First-principles data

DFT-PBE run on NiCo₂Si₆ in P3̄m1, trigonal finished: formation energy = -0.5 eV per atom
DFT-r2SCAN run on Nd2RhSn6 in I4mm finished: formation energy = -0.6 eV per atom
DFT-r2SCAN run on AlAsF₆ in R3̄, rhombohedral finished: formation energy = -2.9 eV per atom
r2SCAN0 run on Cs3Ca2Br4Cl3 in I4/mmm finished: formation energy = -2.4 eV per atom
DFT-r2SCAN run on Ga₇Dy₂Ge₅ in P1, triclinic finished: formation energy = -0.3 eV per atom
DFT-r2SCAN run on PdLaLi₂ in Cmcm, orthorhombic finished: formation energy = -0.3 eV per atom
r2SCAN+U run on Sn₂FeF₆ in C2, monoclinic finished: formation energy = -2.4 eV per atom
vdW-DF3-opt2 run on NaSnN in P63mc finished: formation energy = -0.2 eV per atom
DFT-r2SCAN run on Cu2ZnTcO6 in P-1 finished: formation energy = -1.2 eV per atom
r2SCAN+U run on cubic double perovskite TaCrSr₂O₆ finished: formation energy = -3.2 eV per atom
rev-vdW-DF2 run on NaAs₄O₆Br in P6mm, hexagonal finished: formation energy = -1.2 eV per atom
r2SCAN+U run on Al₄Mn₃CaO₁₂ in Im3̄, cubic finished: formation energy = -2.8 eV per atom
r2SCAN+rVV10 run on ordered NaBr₀.₅Cl₂.₅ in R3̄m, rhombohedral finished: formation energy = -1.0 eV per atom
r2SCAN+rVV10 run on CrCaP in P4/nmm, tetragonal finished: formation energy = -0.9 eV per atom
MACE-MPA-0+D3(BJ) (machine-learned potential) run on ZnCS₃ in R3̄c, rhombohedral finished: formation energy = -0.1 eV per atom
DFT-r2SCAN run on AlCu₂ in P6̄2m, hexagonal finished: formation energy = -0.2 eV per atom; vs lab value: AlCu2 (γ): formation enthalpy = -68.9 kJ/mol
DFT-r2SCAN run on MoScN₂ in P6₃/mmc, hexagonal finished: formation energy = -1.1 eV per atom
DFT-r2SCAN run on yttrium selenide fluoride (YSeF) in P4₂/mmc, tetragonal finished: formation energy = -3.2 eV per atom
PET-OMAD-S (machine-learned potential) run on IrCu in P4/mmm, tetragonal finished: formation energy = 0.3 eV per atom
r2SCAN+rVV10 run on zirconium(II) bromide (ZrBr₂) in R3m, rhombohedral finished: formation energy = -1.5 eV per atom; vs lab value: ZrBr2 (trigonal): formation enthalpy = -404.6 kJ/mol, or -1.398 eV/atom (298 K)
DFT-r2SCAN run on LaKSi in P6₃/mmc, hexagonal finished: formation energy = -0.3 eV per atom
r2SCAN+U run on FeGaO₄H₂ in Fdd2, orthorhombic finished: formation energy = -1.6 eV per atom
DFT-r2SCAN run on Cu₂ScSi₂ in I4/mmm, tetragonal finished: formation energy = -0.5 eV per atom
r2SCAN+rVV10 run on calcium hydride bromide (CaHBr) in P4/nmm, tetragonal finished: formation energy = -1.6 eV per atom
WC run on rock-salt zirconium(III) nitride in Fm3̄m, cubic finished: formation energy = -1.9 eV per atom; vs lab value: formation enthalpy = -1.891 eV/atom (NaCl type, 298 K)
MACE-MPA-0 (machine-learned potential) run on antiperovskite CdNi₃C finished: formation energy = 0.0 eV per atom
r2SCAN+U run on 1:2 ordered perovskite barium cobalt niobate finished: formation energy = -3.1 eV per atom
r2SCAN+rVV10 run on AuLiO₂ in Immm, orthorhombic finished: formation energy = -0.8 eV per atom
MACE-MPA-0 (machine-learned potential) run on ordered Sn₀.₅Ge₀.₅O₂ in Cmmm, orthorhombic finished: formation energy = -1.8 eV per atom
r2SCAN+rVV10 run on BaNH in P4/nmm finished: formation energy = -0.8 eV per atom; vs lab value: BaNH (Fm-3m): formation enthalpy = -225 kJ/mol (298 K)
DFT-r2SCAN run on NiHfSi₃ in Cmmm, orthorhombic finished: formation energy = -0.5 eV per atom
DFT-PBE run on Ca2TlGa in Fm-3m finished: formation energy = -0.4 eV per atom